Simulation summary

Q: What does r²SCAN+rVV10 give for HfN(110) (rock salt structure) with a Ru(0001) overlayer?
A: The work of separation is 4.17 J/m², the work of adhesion (at most twice the metal's surface energy) is 4.17 J/m², the contact angle is 73.4 degrees and the spacing is 2.13 Å.